{"compound": "TlTaO₃", "space_group": "Fd3̄m", "method": "DFT (PBE)", "total spin moment [μB/formula unit]": 0.00}
{"compound": "HfTiSi", "space_group": "F4̄3m", "method": "r2SCAN meta-GGA", "remark": "doubtful: the run may have ended in a false, metastable or unconverged electronic or spin state", "total spin moment [μB/formula unit]": 0.00}
{"compound": "SbHCl₂", "space_group": "Pnma", "method": "r2SCAN+D4", "total spin moment [μB/formula unit]": 0.00}
{"compound": "Mn₅Fe₃Si₁₆", "space_group": "Cm", "method": "r2SCAN meta-GGA", "total spin moment [μB/formula unit]": 0.00}
{"compound": "MoPF", "space_group": "P6̄m2", "method": "r2SCAN+rVV10", "total spin moment [μB/formula unit]": 0.31}
{"compound": "Ag2PtRh6Ir3Sb9Te15", "space_group": "P3", "method": "r2SCAN+rVV10", "total spin moment [μB/formula unit]": 0.00}
{"compound": "Tb₃P₂S", "space_group": "Immm", "method": "r2SCAN meta-GGA", "remark": "4f moments left out", "total spin moment [μB/formula unit]": 0.00}
{"compound": "wolframite-type MnWO₄", "method": "optB88-vdW", "remark": "not the ground state", "total spin moment [μB/formula unit]": 5.00}
{"compound": "SrVZnF₆", "space_group": "P312", "method": "PBEsol+SOC", "total spin moment [μB/formula unit]": 3.00}
{"compound": "Gd₄Te₇", "space_group": "P4̄m2", "method": "r2SCAN meta-GGA", "remark": "the magnetic order is undecided", "total spin moment [μB/formula unit]": 28.06}
{"compound": "W₃Mo₃Co₇", "space_group": "R3m", "method": "DFT-LDA", "remark": "another spin order may be lower", "total spin moment [μB/formula unit]": 1.49}
{"compound": "K₃Sc₃Zr₂O₁₀", "space_group": "Cmcm", "method": "r2SCAN+rVV10", "total spin moment [μB/formula unit]": 0.00}